Calculated properties

1. Rb₄La₃CeO₈ in No. 166: r2SCAN+U average volume per atom 20 A^3/atom
2. orthorhombic MnAl₆: DFT-r2SCAN average spin moment per Mn atom including induced moments 1 μ_B